DFT results

r²SCAN+rVV10 run on LaRh(001)/PtGeSe(010) (remark: this method failed a lab check: work of separation) finished: work of separation = 1.83 J/m²
r²SCAN+rVV10 run on TaS2(0001)/VN(100) finished: work of separation = 1.43 J/m², shortest distance across the interface = 2.52 Å, work function difference (TaS2 minus VN) = 2.39 eV
r²SCAN+rVV10 run on SnO2(100)/RuSi(100), lattice match 2 finished: work of separation = 1.94 J/m², shortest distance across the interface = 1.63 Å, dipole-induced potential shift at the interface = 1.19 eV
r²SCAN+rVV10 run on Cu(111) in contact with Sb2O3(100) (remark: this method failed a lab check: a work of adhesion's change between two substrates) finished: work of separation = 0.51 J/m², work of adhesion (limited to the metal's work of cohesion) = 0.51 J/m², wetting angle = 137 degrees
r²SCAN+rVV10 run on Ag(111)/RbSmO2(10-14) (remark: this method failed a lab check: work of separation) finished: work of separation = 0.660 J/m²
r²SCAN+rVV10 run on KMgF3(100)/Ge(110), lattice match 3 finished: work of separation = 0.252 J/m², shortest distance across the interface = 2.96 Å, dipole-induced potential shift at the interface = 0.0541 eV
r²SCAN+rVV10 run on TiSi2(010) [Cmcm]/Al(100) finished: work of separation = 2.78 J/m², shortest distance across the interface = 2.65 Å, work function difference (TiSi2 minus Al) = -0.555 eV
r²SCAN+rVV10 run on Ta(110)/Ag2O(110) (remark: this method failed a lab check: work of separation) finished: work of separation = 5.46 J/m²
r²SCAN+rVV10 run on Pm-3m HoHg(110) on C2/m Sc2Si2O7(110), fit 2 (remark: this method failed a lab check: work of separation) finished: work of separation = 1.56 J/m²
r²SCAN+rVV10 run on Na(110)/TiB2(10-11) finished: work of separation = 1.34 J/m², shortest distance across the interface = 2.66 Å, work function difference (Na minus TiB2) = -1.65 eV
r²SCAN+rVV10 run on HfSi2(021)/Ru(0001) finished: work of separation = 4.45 J/m², shortest distance across the interface = 2.24 Å, work function difference (HfSi2 minus Ru) = -0.313 eV
r²SCAN+rVV10 run on CuZn(110) on HfSi(210) (FeB structure) finished: work of separation = 2.57 J/m², work of adhesion (limited to the metal's work of cohesion) = 2.57 J/m², wetting angle = 54 degrees, vertical distance across the interface = 1.83 Å
r²SCAN+rVV10 run on AuSn4(010)/TiS3(10-1) (remark: this method failed a lab check: work of separation) finished: work of separation = 0.46 J/m²
r²SCAN+rVV10 run on ScPt3(110)/Co2FeAl(110) finished: work of separation = 4.66 J/m², shortest distance across the interface = 2.48 Å, work function difference (ScPt3 minus Co2FeAl) = -0.03 eV
r²SCAN+rVV10 run on AuSn4(010)/TiSb2(110) finished: work of separation = 1.43 J/m², shortest distance across the interface = 2.76 Å, work function difference (AuSn4 minus TiSb2) = -0.32 eV
r²SCAN+rVV10 run on VTc(110)/InP(110) (remark: this method failed a lab check: work of separation) finished: work of separation = 2.81 J/m²